Simulation summary

With r2SCAN, we obtain for LaPd3Si2 (space group C2/m) a C44 of 67.0 GPa, a C55 of 46.7 GPa, a C66 of 55.5 GPa, a C15 of 5.5 GPa, a C25 of 8.8 GPa and a C35 of -13.4 GPa.
With r2SCAN, we obtain for LaZr2Sn (space group Cmcm) a local magnetic moment on La of 0.19 μB.
Calculations on hexagonal osmium diboride with r2SCAN yield a C11 of 489 GPa, a C12 of 179 GPa, a C13 of 232 GPa, a C33 of 923 GPa and a C44 of 225 GPa.
Calculations on Li16Cu32GaGe3Si12 (space group Im-3m) with PBEsol yield a ΔE_f of -0.2 eV atom⁻¹.
Calculations on iron orthosilicate olivine with r2SCAN+U yield a crystallographic density D_x of 4.37 g/cc and a signed distance to the hull of all other phases (positive above) of -21 meV per atom. In the lab, it shows a density of 4.3928 g/cm³ (olivine, 298 K, X-ray diffraction).
With r2SCAN+rVV10, we obtain for Ga2(SO4)(TeO3)(OH)2 (space group No. 11) a frequency-pressure slope of the highest phonon mode of 3.6 cm-1/GPa, a −d ln ω_max/d ln V of 0.05, a lowest mode gamma of vibrations at 50 cm-1 or higher of -0.42 and a K of 52 GPa.
Calculations on Mn4Ta2O9 (space group No. 165) with r2SCAN+U yield a hole effective mass in the ab plane of 5.2 mₑ and a hole effective mass along c of 34 mₑ.
With r2SCAN+rVV10, we obtain for C6H4O4N2·2H2O (space group P-1) a zz component of the N electric-field-gradient tensor in its principal axis system of -9.84 ×10²¹ V/m², an EFG asymmetry (N) of 0.43, a magnitude of C_Q(N) of 4.86 MHz and a max. NQR freq. (N) of 4.18 MHz.